potassium bismuth chromium selenide K2BiCrSe4 (space group P2/m) by r2SCAN+rVV10 → K 3p orbital occupancy per atom 6.0, VBM-referenced center of mass of the occupied K 3p partial DOS -14.03 eV, Bi 6s orbital occupancy per atom 2.0, VBM-referenced center of mass of the occupied Bi 6s partial DOS -9.98 eV, Bi 6p orbital occupancy per atom 2.3, Cr 3d orbital occupancy per atom 4.6
NbRu6Ga5 (space group Cmmm) by DFT-r2SCAN → Ga 4p orbital occupancy per atom 2.1, occupied Ga 4p band center relative to the Fermi level -3.80 eV
Zr3C2Bi (space group P63/mmc) by DFT-r2SCAN → Zr 4d orbital occupancy per atom 2.9, C 2p orbital occupancy per atom 3.3, occupied C 2p band center relative to the Fermi level -3.38 eV, Bi 6s orbital occupancy per atom 1.7, occupied Bi 6s band center relative to the Fermi level -11.76 eV, Bi 6p orbital occupancy per atom 3.4
C4H7N3O4S (space group P21/c) by r2SCAN+rVV10 → C 2p orbital occupancy per atom 2.5, VBM-referenced center of mass of the occupied C 2p partial DOS -5.38 eV, H 1s orbital occupancy per atom 0.5, VBM-referenced center of mass of the occupied H 1s partial DOS -6.85 eV, O 2p orbital occupancy per atom 4.9, VBM-referenced center of mass of the occupied O 2p partial DOS -3.21 eV
Sm9Sb5O5 (space group P4/n) by DFT-r2SCAN → O 2p orbital occupancy per atom 4.8, occupied O 2p band center relative to the Fermi level -5.68 eV
cesium zinc antimonide Cs4ZnSb2 (space group R-3m) by r2SCAN+rVV10 → Cs 5p orbital occupancy per atom 6.0, VBM-referenced center of mass of the occupied Cs 5p partial DOS -9.54 eV, Zn 3d orbital occupancy per atom 10, VBM-referenced center of mass of the occupied Zn 3d partial DOS -6.85 eV, Sb 5s orbital occupancy per atom 1.8, VBM-referenced center of mass of the occupied Sb 5s partial DOS -7.82 eV
In5Bi intermetallic (space group R32) by DFT-r2SCAN → In 5s orbital occupancy per atom 1.4, occupied In 5s band center relative to the Fermi level -4.48 eV, In 5p orbital occupancy per atom 1.6, occupied In 5p band center relative to the Fermi level -3.60 eV, Bi 6s orbital occupancy per atom 1.8, occupied Bi 6s band center relative to the Fermi level -10.62 eV
Rh2IrPt6 intermetallic (space group P-1) by DFT-r2SCAN → Rh 4d orbital occupancy per atom 8.2, occupied Rh 4d band center relative to the Fermi level -2.81 eV, Ir 5d orbital occupancy per atom 7.8, occupied Ir 5d band center relative to the Fermi level -3.34 eV, Pt 5d orbital occupancy per atom 8.9, occupied Pt 5d band center relative to the Fermi level -3.71 eV
Y2AgGa (space group Fm-3m) by DFT-r2SCAN → Ga 4p orbital occupancy per atom 2.7, occupied Ga 4p band center relative to the Fermi level -1.81 eV
YMg2Cu9 intermetallic (space group P63/mmc) by DFT-r2SCAN → Y 4d orbital occupancy per atom 2.4, occupied Y 4d band center relative to the Fermi level -2.80 eV, Cu 3d orbital occupancy per atom 9.8, occupied Cu 3d band center relative to the Fermi level -3.20 eV
CaGa3CmO7 (space group P21) by DFT-r2SCAN → Cm 5f orbital occupancy per atom 7.1, centre of the filled Cm 5f band with respect to the valence band maximum -0.67 eV, O 2p orbital occupancy per atom 5.0, VBM-referenced center of mass of the occupied O 2p partial DOS -2.31 eV
cerium nickel boride CeNi5B2 (space group Immm) by DFT-r2SCAN → Ce 5d orbital occupancy per atom 2.7, occupied Ce 5d band center relative to the Fermi level -3.20 eV, Ce 4f orbital occupancy per atom 1.0, occupied Ce 4f band center relative to the Fermi level -1.20 eV, Ni 3d orbital occupancy per atom 8.8, occupied Ni 3d band center relative to the Fermi level -2.37 eV
TiMnCu4Al2 intermetallic (space group P4/mmm) by DFT-r2SCAN → Al 3p orbital occupancy per atom 3.0, occupied Al 3p band center relative to the Fermi level -3.57 eV
Na2Ra2UO2S4 (space group P-1) by DFT-r2SCAN → U 6d orbital occupancy per atom 2.4, VBM-referenced center of mass of the occupied U 6d partial DOS -4.14 eV, U 5f orbital occupancy per atom 2.7, VBM-referenced center of mass of the occupied U 5f partial DOS -1.99 eV, O 2p orbital occupancy per atom 4.6, VBM-referenced center of mass of the occupied O 2p partial DOS -3.69 eV
SrIrZnSn intermetallic (space group R3m) by DFT-r2SCAN → Ir 5d orbital occupancy per atom 8.5, occupied Ir 5d band center relative to the Fermi level -2.23 eV, Zn 3d orbital occupancy per atom 10, occupied Zn 3d band center relative to the Fermi level -7.28 eV, Sn 5s orbital occupancy per atom 1.6, occupied Sn 5s band center relative to the Fermi level -7.68 eV
Ni2PtGa (space group P4/mmm) by DFT-r2SCAN → Ni 3d orbital occupancy per atom 8.8, occupied Ni 3d band center relative to the Fermi level -1.77 eV, Pt 5d orbital occupancy per atom 9.0, occupied Pt 5d band center relative to the Fermi level -3.90 eV, Ga 4s orbital occupancy per atom 1.3, occupied Ga 4s band center relative to the Fermi level -7.33 eV
Ni by DFT-r2SCAN → Ni 3d orbital occupancy per atom 8.8, occupied Ni 3d band center relative to the Fermi level -2.42 eV
scandium zirconium titanium nitride ScZr2Ti3N6 (space group C2/m) by DFT-r2SCAN → Sc 3d orbital occupancy per atom 1.6, occupied Sc 3d band center relative to the Fermi level -4.25 eV, Zr 4d orbital occupancy per atom 2.4, occupied Zr 4d band center relative to the Fermi level -4.55 eV, Ti 3d orbital occupancy per atom 2.4, occupied Ti 3d band center relative to the Fermi level -3.79 eV
Ba6BiSb2P (space group P21/c) by r2SCAN+rVV10 → Sb 5s orbital occupancy per atom 1.8, VBM-referenced center of mass of the occupied Sb 5s partial DOS -7.57 eV, Sb 5p orbital occupancy per atom 4.9, VBM-referenced center of mass of the occupied Sb 5p partial DOS -0.74 eV, P 3p orbital occupancy per atom 5.0, VBM-referenced center of mass of the occupied P 3p partial DOS -0.94 eV
yttrium copper silicide YCuSi (space group P-6m2) by DFT-r2SCAN → Y 4d orbital occupancy per atom 2.1, occupied Y 4d band center relative to the Fermi level -2.25 eV, Cu 3d orbital occupancy per atom 9.7, occupied Cu 3d band center relative to the Fermi level -3.54 eV, Si 3p orbital occupancy per atom 3.4, occupied Si 3p band center relative to the Fermi level -2.46 eV
La8Ge5Te (space group I-4) by DFT-r2SCAN → Ge 4p orbital occupancy per atom 3.0, occupied Ge 4p band center relative to the Fermi level -1.63 eV, Te 5s orbital occupancy per atom 1.6, occupied Te 5s band center relative to the Fermi level -12.15 eV, Te 5p orbital occupancy per atom 4.3, occupied Te 5p band center relative to the Fermi level -4.05 eV
YRhBN (space group P4/nmm) by DFT-r2SCAN → Y 4d orbital occupancy per atom 1.6, occupied Y 4d band center relative to the Fermi level -3.83 eV, Rh 4d orbital occupancy per atom 8.2, occupied Rh 4d band center relative to the Fermi level -3.14 eV, B 2p orbital occupancy per atom 2.1, occupied B 2p band center relative to the Fermi level -4.73 eV
K2Mg3SiAs4 (space group C222) by r2SCAN+rVV10 → K 3p orbital occupancy per atom 6.0, VBM-referenced center of mass of the occupied K 3p partial DOS -14.39 eV, Si 3p orbital occupancy per atom 2.6, As 4s orbital occupancy per atom 1.8, VBM-referenced center of mass of the occupied As 4s partial DOS -10.02 eV, As 4p orbital occupancy per atom 4.5
mercury neptunium tin chloride HgNpSnCl6 (space group P312) by r2SCAN+rVV10 → Hg 5d orbital occupancy per atom 10, VBM-referenced center of mass of the occupied Hg 5d partial DOS -4.08 eV, Np 6d orbital occupancy per atom 2.1, Np 5f orbital occupancy per atom 3.9, VBM-referenced center of mass of the occupied Np 5f partial DOS -1.67 eV, Sn 5s orbital occupancy per atom 1.9